[PET-MAD-S 1.6 (machine-learned potential)] LaTe3Zr [C2/m, monoclinic]: cell volume (20 atoms) = 635.2 Å³